formula	symmetry	theory	result
rhombohedral MnF6	R-3	r²SCAN+D3(BJ)	unit cell volume (hexagonal axes) 251.0 Å³; number of atoms in the cell 21; volume per atom 11.95 Å³
C40 vanadium disilicide	-	DFT (PBEsol)	unit cell volume (9 atoms) 112.9 Å³; volume per atom 12.55 Å³
cubic Fe6AlSnC2	Fm-3m	DFT (r2SCAN)	unit cell volume 453.8 Å³; number of formula units Z 4; volume per atom 11.35 Å³
tetragonal Hg3S2Se	P-4m2	PET-OMat-S (machine-learned potential)	unit cell volume (Z = 2) 338.7 Å³
orthorhombic LiPbLaSe3	Imm2	r²SCAN+rVV10	unit cell volume 325.6 Å³; number of atoms in the cell 12; volume per atom 27.13 Å³
monoclinic K8Ba4Y4Se11SI3Br	P2_1/m	DFT (r2SCAN)	unit cell volume (64 atoms) 2165 Å³
BaSrHfTiO6	F-43m	SCAN	unit cell volume 525.1 Å³; number of formula units Z 4
γ-CuI	F-43m	PET-OMAD-S (machine-learned potential)	unit cell volume (Z = 4) 211.3 Å³; volume per atom 26.42 Å³
monoclinic AgNiI4	C2	MACE-MPA-0 (machine-learned potential)	unit cell volume (Z = 2) 480.6 Å³; volume per atom 40.05 Å³
tetragonal La2Ag4MgIn	P4/mmm	DFT (PBE)	unit cell volume 191.7 Å³; number of formula units Z 1
rhombohedral Sr2ScTaO6	R-3	DFT (PBEsol)	unit cell volume (hexagonal axes) 390.3 Å³; number of atoms in the cell 30
Pb6OTe5	C2/m	DFT (PBE)	unit cell volume (Z = 2) 795.0 Å³
tetragonal PdCd3	I4/mmm	DFT (r2SCAN)	unit cell volume 148.4 Å³; number of formula units Z 2; volume per atom 18.55 Å³
rhombohedral Ba2SrCa3As6	R32	SCAN	unit cell volume (hexagonal axes, Z = 3) 1099 Å³; volume per atom 30.53 Å³
tetragonal Nb5Ge3	-	hybrid DFT (HSE06)	unit cell volume 530.9 Å³; number of formula units Z 4; volume per atom 16.59 Å³
monoclinic GdBr2Cl	C2/m	r²SCAN+rVV10	unit cell volume 548.0 Å³; number of atoms in the cell 16
hexagonal Mo2Co3Si	P6_3/mmc	DFT (r2SCAN)	unit cell volume 142.9 Å³; number of atoms in the cell 12
tetragonal YSc2InP4	I4/mmm	PET-MAD-S 1.6 (machine-learned potential)	unit cell volume 330.3 Å³; number of atoms in the cell 16; volume per atom 20.64 Å³
Si2SSe3	C2	PET-OMat-S (machine-learned potential)	unit cell volume (12 atoms) 320.7 Å³
cubic MnCo3	Pm-3m	PET-OMat-S (machine-learned potential)	unit cell volume 41.33 Å³; number of formula units Z 1
monoclinic Lu12Zr11PO41N	Cm	HSEsol	unit cell volume 2000 Å³; number of atoms in the cell 132
tetragonal HgCd4O5	I4/m	DFT (r2SCAN)	unit cell volume 266.0 Å³; number of formula units Z 2; volume per atom 13.30 Å³
hexagonal ScNb3B8	P6/mmm	DFT (r2SCAN)	unit cell volume (Z = 1) 111.8 Å³; volume per atom 9.320 Å³
monoclinic Pt2Ni2SiGe3	Pm	PET-OMat-S (machine-learned potential)	unit cell volume 118.7 Å³; number of atoms in the cell 8